Computed values

- rhombohedral LaGaO3 (R-3c), Zr on La's site, in the growth that favours it most: r²SCAN with HSE06 band edges (remark: further charges may be stable) energy of formation for net charge +1 with the electron chemical potential at the VBM -1.37 eV, energy of formation for net charge -1 with the electron chemical potential at the VBM 8.95 eV
- monoclinic Ag2 Se3 Sr2 (C2/m, No. 12): r²SCAN+D3(BJ)-ATM (remark: doubtful: it includes the strain energy of another functional's geometry) E_form -1.4 eV atom⁻¹
- Ni3Ge(110)/bcc W(110) interface, fit 2: r²SCAN+rVV10 work of separation W_sep 5.49 J/m2, minimum distance across the interface d_min 2.43 Å, contact potential -0.854 eV
- tetragonal Ir2 Pt1 Rh9 (P4/mmm, No. 123): DFT (r2SCAN) density of states at the Fermi energy including spin-orbit interaction 1.18 per eV per atom, cohesive energy Ec including the spin-orbit interaction 5.46 eV atom⁻¹
- monoclinic Cl6 K3 Mn1 (P2_1/c, No. 14): r²SCAN+U+rVV10 E_above_hull 31 meV/atom, crystallographic density Dx 2.33 g/cm3
- ScPd (Pnma): DFT (r2SCAN) elastic stiffness constant C11 112 GPa, elastic stiffness constant C12 90.6 GPa, elastic stiffness constant C13 86.7 GPa, elastic stiffness constant C22 172 GPa, elastic stiffness constant C23 102 GPa, elastic stiffness constant C33 159 GPa
- rhombohedral Ga1 O2 Sn1 (R-3m, No. 166): DFT (r2SCAN) bulk modulus B0 147 GPa
- NiAs-type MnBi: DFT-PBEsol minority-spin electron-phonon coupling constant λ 0.19, minority-spin transport electron-phonon coupling constant 0.22
- TlDySe2 (R-3m): DFT (r2SCAN) (remark: 4f moments left out) net magnetization 0.0 μ_B/atom
- monoclinic As1 Ge1 P1 Sr2 (P2_1/m, No. 11): r²SCAN+rVV10 imaginary part of the interband dielectric function at 3 eV 6.8, imaginary part of the interband dielectric function at 5 eV 7.4
- orthorhombic perovskite KNbO3: AM05 (remark: doubtful) directionally averaged hole effective mass (harmonic mean) 1.641 m0
- monoclinic Ag2 S4 Si1 Zn1 (Pc, No. 7), n-type carriers: r²SCAN + SOC highest power factor normalised by the relaxation time at 300 K 1.9 ×10¹⁰ W/(m K² s), highest power factor normalised by the relaxation time at 600 K 5.3 ×10¹⁰ W/(m K² s), highest power factor normalised by the relaxation time at 900 K 9.4 ×10¹⁰ W/(m K² s)
- monoclinic Ag7 Au4 Sb1 (C2/m, No. 12): DFT (r2SCAN) imaginary part of the interband dielectric function at 3 eV 5.8, imaginary part of the interband dielectric function at 5 eV 4.4
- monoclinic Fe1 Ru1 Te4 (P2/m, No. 10): r²SCAN + SOC (remark: The undoped crystal's own electrons and holes change the coefficient by 10 μV/K or more up to 10¹⁹ per cm³ at 600 K and up to 10²⁰ at 900 K, and the second set's often at heavier doping and lower temperature too. Those values hang on the gap, and on giving electrons and holes the same relaxation time. r2SCAN usually makes a gap too narrow) S_undoped(300 K) 382 μV K⁻¹, S_undoped(600 K) 147 μV K⁻¹, S_undoped(900 K) 43 μV K⁻¹
- hexagonal Cu1 Dy1 Ge1 (P6_3mc, No. 186): DFT (r2SCAN) mean Dy Bader volume 16.5 Å³, mean Cu Bader volume 16.4 Å³, mean Ge Bader volume 23.3 Å³
- orthorhombic Ca1 Ga2 Se2 Te2 (Cccm, No. 66): DFT-PBEsol E_form -0.8 eV atom⁻¹
- trigonal Ca1 Cu2 S2 (P-3m1, No. 164), Cu(Ca): r²SCAN with HSE06 band edges E(-1/0) - E_VBM 0.07 eV, E_CBM - E(-1/0) 2.35 eV
- amorphous Al2O3-MgO (molar ratio 77:23): r²SCAN+rVV10 (remark: a learned potential made the glass) mass density ρm 3.10 g/cm3
- rhombohedral Cl6 Cs1 P1 (R-3m, No. 166): hybrid DFT (HSE06) calculated lowest direct bandgap 2.86 eV, calculated band gap with SOC 2.78 eV
- tetragonal Pd1 Ru7 Si4 (I-42m, No. 121): DFT (r2SCAN) mean atomic volume 15 Å3/atom
- monoclinic Ca1 H4 N2 (P2_1/c, No. 14): DFT (r2SCAN) high-frequency dielectric constant ε∞ 2.83, ionic part of the relative permittivity 5.21, refractive index 1.68, n_max − n_min 0.023, below-gap reflectance 0.065, optical polarizability 6.08 Å³ per formula unit
- Mg2CuScS4 (I-42m): DFT (r2SCAN) ΘD (elastic) 316.0 K
- tetragonal Ba1 Cu3 In1 (I4mm, No. 107): DFT (LDA) E_form 0.0 eV atom⁻¹
- orthorhombic Al2 B2 Ga1 N5 (Imm2, No. 44): AM05 calculated maximum gap around the Fermi energy 2.684 eV, calculated HOMO-LUMO gap 2.684 eV
- orthorhombic Rh1 S3 Y4 (Cmmm, No. 65): DFT (r2SCAN) E_form -1.9 eV atom⁻¹
- trigonal Cs1 O6 Se2 Tl3 (P-3, No. 147): DFT (r2SCAN) elastic stiffness constant C11 41.7 GPa, elastic stiffness constant C12 29.7 GPa, elastic stiffness constant C13 21.1 GPa, elastic stiffness constant C33 28.3 GPa, elastic stiffness constant C44 8.2 GPa, elastic stiffness constant C14 -2.3 GPa
- F-43m CdS(110) on P-4m2 AlInP2(100) [zincblende (110)], fit 3: r²SCAN+rVV10 ideal work of separation 0.84 J/m2, closest atomic contact across the interface 2.13 Å, interface dipole Δ -0.19 eV
- cubic O2 Si1 (Im-3m, No. 229): DFT (r2SCAN) calculated maximum gap around the Fermi energy 6.268 eV, calculated HOMO-LUMO gap 6.268 eV; vs experimental value: O2 Si1 (amorphous, fused silica): band gap = 9.0 eV (298 K)
- (001)-oriented cubic Pd1 S1 Sn1 surface (P2_13, No. 198), 6.1 Å film: DFT (r2SCAN) mean nearest-neighbour (NN) spacing 2.393 Å, film thickness t from the outermost nuclear positions 4.012 Å, separation of the closest pair of atoms 2.327 Å
- (001)-oriented cubic As1 Au1 Bi1 surface (P2_13, No. 198), 13.1 Å film: DFT-PBEsol E_vac − EF 4.3 eV
- triclinic Ag2 Br6 Ca1 Li1 (P-1, No. 2): hybrid DFT (HSE06) calculated energy gap 0.4 eV
- monoclinic ordered Bi2S1.5Te1.5 (Cm, No. 8), Te(Bi)⁰ (site 3 of 4), 30-atom cell: rev-vdW-DF2 (remark: doubtful: the moment doesn't fit the electron count, so bands are partly filled on this k-mesh) M_tot per cell 0.552 μ_B, largest on-site spin moment 0.093 μ_B